Computed values

r2SCAN+rVV10 with HSE06 band edges predicts that a Pd3Sn(110)/CuBSe2(101) stack (remark: this method failed a lab check: a barrier's change between two metals on one substrate) has an electron barrier of 1.65 eV and a hole barrier of 0.69 eV. r2SCAN+rVV10 predicts that C28H20Cl8N4O10 (P-1) has an electrons per atom (filled shells, C 2p) of 2.6, a band centre from the valence band top (filled shells, C 2p) of -5.32 eV, an electrons per atom (filled shells, H 1s) of 0.7, a band centre from the valence band top (filled shells, H 1s) of -5.80 eV, an electrons per atom (filled shells, O 2p) of 4.4 and a band centre from the valence band top (filled shells, O 2p) of -3.90 eV. PBEsol+DMFT at 600 K with a fixed double counting gives Ni20Sc3P6 (Fm-3m, No. 225) a magnetic ions' share of the states at the poorer edge of the gap by DMFT, taken as 0 if there is no gap or a wide band sets it of 0.00 %. r²SCAN predicts that VPt3 on SiGe(110) has an interface energy of -0.26 J/m². r2SCAN+rVV10 gives C45H27EuO6 (P1, No. 1) a spin polarisation of current of 67 %. r2SCAN+U gives Fe2LaSr3O8 (Amm2, No. 38) a shear modulus of 74.6 GPa, a Young's modulus of 189 GPa, a Poisson ratio of 0.27, a density of 5.68 g/cm³, a hydrostatic bulk modulus of 135 GPa and a universal anisotropy index of 0.04. HSE06+SOC gives holes in Ti3GeO8 (C222) a Seebeck coefficient at 300 K (doping 1e+18 per cm³) of 714 μV/K, a Seebeck coefficient at 300 K (doping 1e+19 per cm³) of 516 μV/K, a Seebeck coefficient at 300 K (doping 1e+20 per cm³) of 320 μV/K and a Seebeck coefficient at 300 K (doping 1e+21 per cm³) of 141 μV/K. r²SCAN gives AuKSe2O8 (P-1, No. 2) a median energy of the optical transitions of 7.767 eV. r²SCAN gives Pt4ZrCa2Ge3 (P-4m2, No. 115) a colour CIELAB (L*) of 73, a colour CIELAB (a*) of 0.00, a colour CIELAB (b*) of -2 and a colour CIELAB (C*) of 2. r²SCAN predicts that IrTiCa (P4/nmm, No. 129) has an interband ε2 (3 eV) of 12 and an interband ε2 (5 eV) of 11. r²SCAN predicts that GaScZnO4 (Imma, No. 74) (at 600 K) has a frequency below which heat is carried in 100 nm grains (50%) of 85 cm-1 and a frequency below which heat is carried in 100 nm grains (90%) of 254 cm-1. r²SCAN predicts that Nb6YKF18 (R3, No. 146) has an energy above hull of 1 meV/atom, a cohesive energy of 5.50 eV/atom and a density of 4.22 g/cm³. r2SCAN+SOC gives NbCoNi (Cmcm) an orbital moments (spins along c, Co) of 0.054 μB and an orbital moments (spins along c, Ni) of 0.008 μB. r²SCAN gives BiVSe2 (C2) a bulk modulus of 63 GPa. r²SCAN gives ordered Na0.5Li0.5CuCl2 (I-42m, No. 121) an energy above hull of 65 meV/atom, a cohesive energy of 3.23 eV/atom and a density of 2.89 g/cm³. r2SCAN+SOC predicts that electrons in ZnInON (Pmc21) (remark: The undoped crystal's own electrons and holes change the coefficient by 10 μV/K or more up to 10¹⁸ per cm³ at 600 K and up to 10¹⁹ at 900 K, and the second set's often at heavier doping and lower temperature too. Those values hang on the gap, and on giving electrons and holes the same relaxation time. r2SCAN usually makes a gap too narrow. HSE06 gives these bands a gap of 1.10 eV) has a Seebeck coefficient at 900 K (doping 1e+18 per cm³) of -91 μV/K and a Seebeck coefficient at 900 K (doping 1e+19 per cm³) of -108 μV/K. GGA-PBEsol predicts that Ru (Fmm2) has a lowest optical phonon at the zone centre (negative if imaginary) of 82.01 cm⁻¹. r2SCAN+U gives VAl2GaO6 (R3, No. 146) a formation energy of -2.8 eV per atom. r²SCAN gives Al3CuFe2 (P4/mmm, No. 123) (remark: doubtful: the run may have ended in a false, metastable or unconverged electronic or spin state) a lowest optical phonon at the zone centre (negative if imaginary) of -673.0 cm⁻¹. GGA-PBEsol predicts that niobium tetratelluride (C2/c, No. 15) has a lattice constant a of 9.181 Å, a lattice constant b of 9.201 Å and a lattice constant c of 6.782 Å. r²SCAN predicts that MgAgAs (F-43m) (no spin) has a formation energy of -0.4 eV per atom. r²SCAN gives ZnNiMg14 (Amm2, No. 38) a resistivity times mean free path along worst axis of 16.1 ×10⁻¹⁶ Ω m². GGA-PBEsol gives AlIn2Ir3 (P4/mmm, No. 123) (+1.2% biaxial strain in the (001) plane) a density of states within about 0.2 eV of the Fermi level of 0.322 states/eV per atom, an energy relative to the unstrained cell of 3.388 meV/atom and a mean in-plane stress, positive in tension of 2.969 GPa. r²SCAN gives the (110) surface of MgGa2SiN4 (Pmn21) a surface energy of 1.8 J/m².